Q: What does r2SCAN with HSE06 band edges give for C on N's site in MgGa2SiN4 (I-42m) (in the growth that favours it most)?
A: The defect formation energy ΔH_D,q (q = +3, E_F = E_V) is 1.94 eV, the defect formation energy ΔH_D,q (q = +2, E_F = E_V) is 1.77 eV, the defect formation energy ΔH_D,q (q = +1, E_F = E_V) is 2.07 eV, the defect formation energy ΔH_D,q (q = 0, E_F = E_V) is 2.49 eV and the defect formation energy ΔH_D,q (q = -1, E_F = E_V) is 4.55 eV.